Zn₃CdMg₂S₃Se₃ in P31m by PBE+D3(BJ)+U => cell volume (Z = 1) 271.3 Å³
dhcp aluminum by MEAM (force field) => unit cell volume 66.39 Å³, number of atoms in the cell 4, volume per atom 16.60 Å³
Pd₃Sc₄Li₃ in P4/mmm by PBE => unit cell volume 191.3 Å³, number of atoms in the cell 10
CuTa₅ in P4/mmm by PBEsol => unit cell volume 99.87 Å³, number of atoms in the cell 6
gamma-tellurium dioxide by MACE-MPA-0 (machine-learned potential) => conventional cell volume (Z = 4) 203.7 Å³
AlCuSSe in C2 by HSE06 => conventional cell volume 323.7 Å³, number of formula units Z 4
NiPtCo₂Si₂ in P4̄m2 by HSE06 => unit cell volume (6 atoms) 75.77 Å³, volume per atom 12.63 Å³
FeLaSi in P4/nmm by revTPSS => unit cell volume 116.4 Å³, number of atoms in the cell 6
ScSe₃ in Cmcm by rev-vdW-DF2 => volume of the unit cell 338.8 Å³, number of atoms in the cell 16, volume per atom 21.17 Å³
ZrNF in P-43m by revPBE => cell volume 149.6 Å³, number of atoms in the cell 12, volume per atom 12.47 Å³
La3PbTe4 in Pm-3m by PBEsol => cell volume 265.2 Å³, number of atoms in the cell 8, volume per atom 33.15 Å³
BaNa₄S₂Br₂ in P4/mmm by PET-MAD-S 1.6 (machine-learned potential) => cell volume V (Z = 1) 283.6 Å³